DFT results

| formula | symmetry | functional | remark | result |
|---|---|---|---|---|
| Cs2NaYCl6 | Fm-3m | r2SCAN meta-GGA | - | volume of the unit cell (40 atoms) 1234 Å³ |
| β-Cu2As2O7 | - | MACE-MPA-0 (machine-learned potential) | not the ground state | volume of the unit cell 296.4 Å³; number of atoms in the cell 22 |
| SrBi2S6 | P-31m | TM | - | volume of the unit cell 248.2 Å³; number of atoms in the cell 9 |
| Ag6STeI2 | C2 | GGA-PBE | - | volume of the unit cell 537.6 Å³; number of atoms in the cell 20; volume per atom 26.88 Å³ |
| NaSi2BO6 | P-4 | r2SCAN meta-GGA | - | volume of the unit cell (Z = 2) 241.0 Å³; volume per atom 12.05 Å³ |
| CaZrP2 | R-3m | r2SCAN meta-GGA | - | volume of the unit cell (hexagonal axes) 255.6 Å³; number of formula units Z 3 |
| Ti3SiO8 | R-3 | GGA-PBEsol | - | volume of the unit cell (hexagonal axes, 36 atoms) 322.1 Å³ |
| MgHgZn3Te5 | R3m | MACE-MPA-0 (machine-learned potential) | - | volume of the unit cell (hexagonal axes) 965.3 Å³; number of formula units Z 3 |
| SnPtTe4 | Imma | GGA-PBEsol | - | volume of the unit cell (24 atoms) 727.2 Å³; volume per atom 30.30 Å³ |
| InCu | P63/mmc | GGA-PBEsol | - | volume of the unit cell 73.06 Å³; number of atoms in the cell 4; volume per atom 18.26 Å³ |
| cubic Heusler Rh2CoSn | - | r2SCAN meta-GGA | - | volume of the unit cell 235.4 Å³; number of formula units Z 4 |
| ZnCdBi4O12 | Pm | GGA-PBE | - | volume of the unit cell 260.8 Å³; number of formula units Z 1 |
| TaMo2N | Cmmm | GGA-PBEsol | - | volume of the unit cell (8 atoms) 108.9 Å³ |
| SO2 | P21 | rev-vdW-DF2 | - | volume of the unit cell (6 atoms) 106.1 Å³ |
| NiPd | R-3m | MACE-MPA-0 (machine-learned potential) | - | volume of the unit cell (hexagonal axes) 80.32 Å³; number of atoms in the cell 6 |
| TaVMoIr | F-43m | r2SCAN meta-GGA | - | volume of the unit cell 242.3 Å³; number of formula units Z 4 |